Calculated properties

CsTlPdBr4 in Pmmm, no. 47 / r²SCAN+rVV10 / main component Vzz of the EFG tensor at Cs: 2.96 ×10²¹ V/m² / Cs quadrupolar asymmetry parameter ηQ: 0.91 / absolute value of eQV_zz/h at the cesium nucleus: 0.245 MHz / highest-frequency Cs NQR line: 0.048 MHz / main component Vzz of the EFG tensor at Tl: -4.39 ×10²¹ V/m² / Tl quadrupolar asymmetry parameter ηQ: 0.44
Rb8Tl11 in R-3c, no. 167 / r2SCAN / modulus of elasticity in shear: 6.7 GPa / elastic modulus: 16.6 GPa / Poisson coefficient: 0.23 / mass density: 5.89 g/cc / B: 10.4 GPa / AU: 0.10
La2HfPt3Ge4 in P-4m2, no. 115 / r2SCAN / average Bader charge of La: 1.62 e / average Bader charge of Hf: 1.53 e / average Bader charge of Pt: -1.33 e / average Bader charge of Ge: -0.19 e
BaHgGeS4 in Ama2, no. 40 / r²SCAN+rVV10 / calculated minimum direct energy gap: 2.26 eV / calculated band-gap energy (incl. SOC): 2.25 eV